Calculated properties

DFT-PBEsol run on K4OCl2 in I4/mmm finished: unit cell volume (14 atoms) = 404.6 Å³
DFT-r2SCAN run on Hg4Cd2S5Te in P3 finished: unit cell volume (Z = 1) = 328.2 Å³
r2SCAN+U run on VNaSO3F4 in P21/m finished: unit cell volume (Z = 2) = 301.2 Å³
DFT-PBEsol run on Sn6SbAs3 in R-3m finished: unit cell volume (hexagonal axes, 30 atoms) = 934.5 Å³
DFT-r2SCAN run on Mg3Co2Si in Fd-3m finished: unit cell volume = 1427 Å³, number of atoms in the cell = 96
DFT-r2SCAN run on aluminium niobate in F-43m finished: unit cell volume (24 atoms) = 565.9 Å³
DFT-r2SCAN run on Bi3Sc9CN2 in P-3m1 finished: unit cell volume = 275.5 Å³, number of atoms in the cell = 15, volume per atom = 18.37 Å³
DFT-PBE run on Sn2C in Imma finished: unit cell volume (Z = 4) = 261.4 Å³, volume per atom = 21.78 Å³
r2SCAN+D4 run on gallium sesquisulfide in R-3m finished: unit cell volume (hexagonal axes, Z = 3) = 283.2 Å³
DFT-PBEsol run on Cd4S2SeTe in P-4m2 finished: unit cell volume (8 atoms) = 221.9 Å³
MEAM (force field) run on Pd7Ti in I4/mmm finished: unit cell volume = 236.9 Å³, number of atoms in the cell = 16, volume per atom = 14.81 Å³
r2SCAN+rVV10 run on Na2AgSn2 in I41/amd finished: unit cell volume = 485.8 Å³, number of atoms in the cell = 20
DFT-r2SCAN run on LiMg4B3N6 in Im-3m finished: unit cell volume (Z = 2) = 290.8 Å³, volume per atom = 10.38 Å³
DFT-PBEsol run on GeSnO3 in Pm-3m finished: unit cell volume = 64.45 Å³, number of formula units Z = 1
DFT-HSE06 run on Zn3PdAg in C2/c finished: unit cell volume (Z = 4) = 302.6 Å³
PET-OMat-S (machine-learned potential) run on AlNi2Fe2 in R-3m finished: unit cell volume (hexagonal axes, 15 atoms) = 174.8 Å³
PET-OMAD-S (machine-learned potential) run on HfSi5N8 in F-43m finished: unit cell volume = 514.3 Å³, number of formula units Z = 4
r2SCAN+rVV10 run on NiCs2I6 in I4/mmm finished: unit cell volume = 711.4 Å³, number of atoms in the cell = 18
DFT-r2SCAN run on Nb2BiKO6 in I-42m finished: unit cell volume = 259.2 Å³, number of formula units Z = 2, volume per atom = 12.96 Å³
r2SCAN+SOC run on SnGe2Si5 in R3m finished: unit cell volume (hexagonal axes, 24 atoms) = 538.0 Å³
PET-OMat-S (machine-learned potential) run on Sn3Cu3Pd4Ni2 in P3m1 finished: unit cell volume = 181.7 Å³, number of formula units Z = 1
PET-OMat-S (machine-learned potential) run on NbMoY2Si2 in P-4m2 finished: unit cell volume (Z = 1) = 120.7 Å³
r2SCAN+D4 run on ZnPS3 in C2/m finished: unit cell volume = 397.4 Å³, number of formula units Z = 4
DFT-r2SCAN run on BaFeSbSe4 in P21/c finished: unit cell volume = 812.3 Å³, number of atoms in the cell = 28, volume per atom = 29.01 Å³